| compound | space group | method | result |
|---|---|---|---|
| NiFeMn2 | #99 | r²SCAN | Drude plasma energy ħΩ_p 3.06 eV; rms band velocity at the Fermi level 3.46 ×10⁵ m/s; resistivity–mean free path product (ρλ) 21.8 ×10⁻¹⁶ Ω m²; lowest Drude plasma frequency 1.36 eV; largest intraband plasma frequency 3.63 eV; resistivity scaling figure of merit ρλ for the best axis 16.7 ×10⁻¹⁶ Ω m² |
| La4SbTe7 | #115 | r2SCAN+rVV10 | Drude plasma energy ħΩ_p 4.68 eV; rms band velocity at the Fermi level 12.8 ×10⁵ m/s; resistivity–mean free path product (ρλ) 29.6 ×10⁻¹⁶ Ω m²; lowest Drude plasma frequency 0.20 eV; largest intraband plasma frequency 5.72 eV; resistivity scaling figure of merit ρλ for the best axis 19.8 ×10⁻¹⁶ Ω m² |
| Zr2NiCu3Si4 | P-4m2 | r²SCAN | Drude plasma energy ħΩ_p 4.45 eV; rms band velocity at the Fermi level 6.83 ×10⁵ m/s; resistivity–mean free path product (ρλ) 17.3 ×10⁻¹⁶ Ω m²; lowest Drude plasma frequency 4.44 eV; largest intraband plasma frequency 4.45 eV; resistivity scaling figure of merit ρλ for the best axis 17.2 ×10⁻¹⁶ Ω m² |
| Rh4MnCa2P3 | #115 | r²SCAN | Drude plasma energy ħΩ_p 2.25 eV; rms band velocity at the Fermi level 3.01 ×10⁵ m/s; resistivity–mean free path product (ρλ) 32.1 ×10⁻¹⁶ Ω m²; lowest Drude plasma frequency 1.35 eV; largest intraband plasma frequency 2.58 eV; resistivity scaling figure of merit ρλ for the best axis 24.5 ×10⁻¹⁶ Ω m² |
| MnSc2B6 | #55 | r²SCAN | Drude plasma energy ħΩ_p 1.44 eV; rms band velocity at the Fermi level 2.32 ×10⁵ m/s; resistivity–mean free path product (ρλ) 62.4 ×10⁻¹⁶ Ω m²; lowest Drude plasma frequency 1.34 eV; largest intraband plasma frequency 1.54 eV; resistivity scaling figure of merit ρλ for the best axis 56.4 ×10⁻¹⁶ Ω m² |
| Fe4YbGe2 | #136 | r²SCAN | Drude plasma energy ħΩ_p 3.51 eV; rms band velocity at the Fermi level 3.31 ×10⁵ m/s; resistivity–mean free path product (ρλ) 15.6 ×10⁻¹⁶ Ω m²; lowest Drude plasma frequency 3.28 eV; largest intraband plasma frequency 3.92 eV; resistivity scaling figure of merit ρλ for the best axis 11.8 ×10⁻¹⁶ Ω m² |
| NiCoCr2 | #47 | r²SCAN | Drude plasma energy ħΩ_p 3.60 eV; rms band velocity at the Fermi level 2.37 ×10⁵ m/s; resistivity–mean free path product (ρλ) 9.89 ×10⁻¹⁶ Ω m²; lowest Drude plasma frequency 3.31 eV; largest intraband plasma frequency 4.04 eV; resistivity scaling figure of merit ρλ for the best axis 7.72 ×10⁻¹⁶ Ω m² |
| Au9Pd3Ca2 | #21 | r²SCAN | Drude plasma energy ħΩ_p 3.96 eV; rms band velocity at the Fermi level 7.43 ×10⁵ m/s; resistivity–mean free path product (ρλ) 24.2 ×10⁻¹⁶ Ω m²; lowest Drude plasma frequency 3.26 eV; largest intraband plasma frequency 4.34 eV; resistivity scaling figure of merit ρλ for the best axis 20.0 ×10⁻¹⁶ Ω m² |
| VSc2C3 | #55 | r²SCAN | Drude plasma energy ħΩ_p 2.54 eV; rms band velocity at the Fermi level 2.57 ×10⁵ m/s; resistivity–mean free path product (ρλ) 21.6 ×10⁻¹⁶ Ω m²; lowest Drude plasma frequency 2.03 eV; largest intraband plasma frequency 3.19 eV; resistivity scaling figure of merit ρλ for the best axis 13.5 ×10⁻¹⁶ Ω m² |
| Nb2Fe3Ir | P63/mmc | r²SCAN | Drude plasma energy ħΩ_p 2.15 eV; rms band velocity at the Fermi level 1.73 ×10⁵ m/s; resistivity–mean free path product (ρλ) 19.9 ×10⁻¹⁶ Ω m²; lowest Drude plasma frequency 2.10 eV; largest intraband plasma frequency 2.24 eV; resistivity scaling figure of merit ρλ for the best axis 17.9 ×10⁻¹⁶ Ω m² |
| Cu2Pd9Sb | #123 | r²SCAN | Drude plasma energy ħΩ_p 3.14 eV; rms band velocity at the Fermi level 2.70 ×10⁵ m/s; resistivity–mean free path product (ρλ) 16.7 ×10⁻¹⁶ Ω m²; lowest Drude plasma frequency 2.92 eV; largest intraband plasma frequency 3.25 eV; resistivity scaling figure of merit ρλ for the best axis 16.2 ×10⁻¹⁶ Ω m² |
| AlZn2 | #164 | r²SCAN | Drude plasma energy ħΩ_p 9.44 eV; rms band velocity at the Fermi level 14.1 ×10⁵ m/s; resistivity–mean free path product (ρλ) 8.21 ×10⁻¹⁶ Ω m²; lowest Drude plasma frequency 9.28 eV; largest intraband plasma frequency 9.74 eV; resistivity scaling figure of merit ρλ for the best axis 7.83 ×10⁻¹⁶ Ω m² |
| Ir2VTa5 | #115 | r²SCAN | Drude plasma energy ħΩ_p 3.72 eV; rms band velocity at the Fermi level 4.96 ×10⁵ m/s; resistivity–mean free path product (ρλ) 18.1 ×10⁻¹⁶ Ω m²; lowest Drude plasma frequency 3.71 eV; largest intraband plasma frequency 3.74 eV; resistivity scaling figure of merit ρλ for the best axis 17.9 ×10⁻¹⁶ Ω m² |
| B2 CdCa | #221 | r²SCAN | Drude plasma energy ħΩ_p 6.58 eV; rms band velocity at the Fermi level 8.84 ×10⁵ m/s; resistivity–mean free path product (ρλ) 10.5 ×10⁻¹⁶ Ω m² |
| Ag2YGeSe4 | #8 | r²SCAN | Drude plasma energy ħΩ_p 3.43 eV; rms band velocity at the Fermi level 5.83 ×10⁵ m/s; resistivity–mean free path product (ρλ) 25.1 ×10⁻¹⁶ Ω m²; lowest Drude plasma frequency 1.89 eV; largest intraband plasma frequency 4.51 eV; resistivity scaling figure of merit ρλ for the best axis 15.3 ×10⁻¹⁶ Ω m² |
| Zn3CuPd2Hf3 | #189 | r²SCAN | Drude plasma energy ħΩ_p 3.44 eV; rms band velocity at the Fermi level 3.17 ×10⁵ m/s; resistivity–mean free path product (ρλ) 16.0 ×10⁻¹⁶ Ω m²; lowest Drude plasma frequency 2.33 eV; largest intraband plasma frequency 4.97 eV; resistivity scaling figure of merit ρλ for the best axis 8.48 ×10⁻¹⁶ Ω m² |